{"formula": "BiInOSc₄", "sg": "Cmcm", "xc": "r2SCAN", "ρλ along the worst axis [×10⁻¹⁶ Ω m²]": 38.7, "spin polarization P of the electric current [%]": 28}
{"formula": "honeycomb sodium iridate", "xc": "r2SCAN0", "magnetic moment per atom [μB/atom]": 0.17}
{"formula": "Al₄Au₃La₂Ni", "sg": "P-4m2", "xc": "r2SCAN", "remark": "metallic, and in good metals electrons carry most of the heat", "B/G": 3.19, "longitudinal acoustic velocity [km/s]": 4.14, "transverse sound velocity [km/s]": 1.95, "Debye sound velocity v_D [km/s]": 2.19, "Debye temperature (Θ_D) [K]": 240, "theoretical minimum κ_L [W/mK]": 0.60}
{"formula": "Pd₃Zr₂", "sg": "Cmcm", "xc": "r2SCAN", "average QTAIM atomic volume of Zr [Å^3]": 13.7, "average QTAIM atomic volume of Pd [Å^3]": 20.5}
{"formula": "BCaCu₃", "sg": "P-6m2", "xc": "PBEsol", "formation energy from the elements [eV atom⁻¹]": 0.15}
{"formula": "BiIn₃S₆", "sg": "P2₁/m", "xc": "r2SCAN with spin–orbit coupling", "undoped electrical conductivity over relaxation time along the best-conducting direction at 900 K [×10¹⁸ per Ω m s]": 0.00091}
{"formula": "junction between SrSnO₃ and BaZr₀.₇₅Ge₀.₂₅O₃ (substrate: La₀.₅Bi₀.₅Ga₀.₅Lu₀.₅O₃(001))", "xc": "a dielectric-dependent hybrid with spin–orbit coupling", "remark": "this method failed a lab check: barrier for electrons", "conduction band offset (BaZr₀.₇₅Ge₀.₂₅O₃ relative to SrSnO₃) [eV]": 1.456}
{"formula": "As₁₆Ca₇Mn₁₆Si", "sg": "Cm", "xc": "HSE06", "computed bandgap energy [eV]": 0.81}
{"formula": "AgGa₄InS₃Se₄Te", "sg": "Cm", "xc": "HSE06", "average volume per atom [A^3/atom]": 25.7}
{"formula": "Cu₂YZn", "sg": "P6₃/mmc", "xc": "r2SCAN", "elastic shear modulus [GPa]": 29, "Young's modulus (Y) [GPa]": 79}
{"formula": "Ba₁₄Cu₂In₄N₇", "sg": "P2/m", "case": "(010)-oriented surface, top layer Ba₅CuN₂ (out of Ba₇CuN₂), then Ba₉CuN₆, Ba₇CuN₂, 2 In, Ba₅CuIn₄N₄, 2 In, Ba₇CuN₂, Ba₉CuN₆, Ba₇CuN₂ and 2 In", "xc": "r2SCAN+rVV10", "workfunction [eV]": 2.45}
{"formula": "GeHg₂Te₄", "sg": "I-4", "xc": "r2SCAN+rVV10", "elastic constant C11 [GPa]": 49.5, "elastic constant C12 [GPa]": 31.4, "elastic constant C13 [GPa]": 24.3, "elastic constant C33 [GPa]": 41.7, "elastic constant C44 [GPa]": 19.8, "elastic constant C66 [GPa]": 28.7}
{"formula": "Cu₃Ga₄MgY₂", "sg": "P-4m2", "xc": "r2SCAN", "ε″ (interband, 3 eV)": 11, "ε″ (interband, 5 eV)": 7.4}
{"formula": "LaYAgAl", "sg": "P4mm", "xc": "HSE06", "electronic density of states near the Fermi level (within about 0.2 eV) [states/eV per atom]": 0.557, "average electron speed at the Fermi level [10⁵ m/s]": 3.937}
{"formula": "α-Ta5Si3", "sg": "I4/mcm", "xc": "LDA", "electronic density of states near the Fermi level (within about 0.4 eV) [states/eV per atom]": 0.370}
{"formula": "MnNi5", "sg": "Cmmm", "xc": "PBEsol+DMFT", "maximum long-time d-shell magnetic moment in the paramagnetic phase [μB]": 3.484, "largest instantaneous d-electron local moment [μB]": 3.656}
{"formula": "Ag2CdSiSe2S2", "sg": "C2", "xc": "r2SCAN", "elastic constant C11 [GPa]": 74.5, "elastic constant C12 [GPa]": 48.5, "elastic constant C13 [GPa]": 44.6, "elastic constant C22 [GPa]": 69.5, "elastic constant C23 [GPa]": 50.6, "elastic constant C33 [GPa]": 77.1}
{"formula": "Ir₂P/BeTe(001) Schottky junction", "xc": "r2SCAN", "specific interfacial energy [J m⁻²]": 0.59}
{"formula": "Na8Cd", "sg": "I4/mmm", "xc": "r2SCAN+rVV10", "ρ [g cm⁻³]": 1.64, "E_compound − E_competing phases [meV atom⁻¹]": 23, "cohesive energy of the solid [eV atom⁻¹]": 1.15, "total DOS at the Fermi energy [per eV per atom]": 0.45}
{"formula": "GaHSSi₂", "sg": "R3m", "xc": "r2SCAN+rVV10", "Ga 4s electron count per atom (filled states)": 1.1, "barycentre of the filled part of the Ga 4s band referenced to the valence band edge E_v [eV]": -7.25, "Ga 4p electron count per atom (filled states)": 1.7, "Si 3p electron count per atom (filled states)": 2.8, "barycentre of the filled part of the Si 3p band referenced to the valence band edge E_v [eV]": -3.29, "H 1s electron count per atom (filled states)": 1.1}
{"formula": "GeIn₂Se", "sg": "I-42d", "xc": "r2SCAN+rVV10", "effective mass of holes in the a–b plane [m₀]": 0.57, "effective mass of holes in the c direction [m₀]": 0.74}
{"formula": "Ba4AuAg2", "sg": "C2/m", "xc": "HSEsol", "electronic density of states near the Fermi level (within about 0.2 eV) [states/eV per atom]": 0.628}
{"formula": "HfNZr₂", "sg": "Immm", "xc": "r2SCAN", "formation energy from the elements [eV atom⁻¹]": -1.01}
{"formula": "BaCrO₇P₂", "sg": "P-1", "xc": "HSE06", "computed bandgap energy [eV]": 4.67}
{"formula": "Sc4Zr2C3S3", "sg": "C2/c", "xc": "HSE06", "computed bandgap energy [eV]": 0.00}
{"formula": "ordered CdTe₀.₂₅Se₀.₅S₀.₂₅", "sg": "I-42m", "xc": "r2SCAN+rVV10", "average volume per atom [A^3/atom]": 28.9}
{"formula": "C₇H₃N₂NaO₆", "sg": "P3₁21", "xc": "r2SCAN+rVV10", "bulk elastic modulus [GPa]": 24}
{"formula": "ZrMnPt", "sg": "P4/nmm", "xc": "r2SCAN", "remark": "not the ground state", "wavenumber of the lowest-lying optical phonon at the Brillouin zone centre (negative if imaginary) [cm^-1]": 74.43}
{"formula": "LiNpSe₄U", "sg": "Imma", "xc": "r2SCAN+rVV10", "magnitude of the spin contribution to the uranium magnetic moment in the presence of SOC [μB]": 2.00, "magnitude of the spin contribution to the neptunium magnetic moment in the presence of SOC [μB]": 3.47, "total spin magnetic moment with spin-orbit coupling [μB per formula unit]": 5.78}
{"formula": "Sc5Ni4Ru", "sg": "P4/mmm", "xc": "r2SCAN", "bare Drude plasma energy [eV]": 5.30, "smallest principal Drude plasma energy ħω_p [eV]": 5.13, "lowest bulk plasmon energy [eV]": 12.85, "LSPR quality factor −ε′/ε″ (λ = 633 nm)": 0.15, "total solar absorptance of an opaque surface [%]": 41, "luminous transmittance T_lum for a 10 nm thin film [%]": 44}
{"formula": "Cr₂O₆Pd", "sg": "Pnnm", "xc": "r2SCAN+U", "bulk elastic modulus [GPa]": 169}
{"formula": "CaIn₁₂La₃", "sg": "P4/mmm", "xc": "r2SCAN", "spectral width of the hyperbolic regime [eV]": 0.00, "average interband contribution to Im(ε) in the 800–2500 nm range": 47}